DFT results

compound, symmetry, functional, result
rhombohedral CsPbCl3, "R-3c, #167", PBEsol+D3(BJ), "conventional cell volume (hexagonal axes, Z = 6) 991.9 Å³; volume per atom 33.06 Å³"
cubic InC, "Fm-3m, #225", rSCAN, conventional cell volume 109.1 Å³; number of atoms in the cell 8; volume per atom 13.64 Å³